Simulation summary

R8 Si [R-3] by spline MEAM (force field) (remark: doubtful: this method may have relaxed the cell to another structure than the given one) → cell volume V (hexagonal axes, 24 atoms) 413.1 Å³
AlGa3Sb2As2 [R3m] by DFT-LDA → cell volume V (hexagonal axes) 606.4 Å³, number of atoms in the cell 24